Computed values

PtAs2 in Pa-3 / r²SCAN / mean longitudinal polar phonon: 26 meV
Bi<sub>3</sub>SbO<sub>7</sub> in P-1 / r²SCAN / mean longitudinal polar phonon: 49 meV
Zn<sub>2</sub>TeSe in P3m1 / r2SCAN+rVV10 and r2SCAN / mean longitudinal polar phonon: 28 meV
Pr3WO6Cl3 in P63/m / r²SCAN / mean longitudinal polar phonon: 51 meV
Ba<sub>2</sub>ZnMoN<sub>4</sub> in Pmmn / r²SCAN / mean longitudinal polar phonon: 49 meV
Ca<sub>3</sub>NF<sub>3</sub> in Pm-3m / r²SCAN / mean longitudinal polar phonon: 64 meV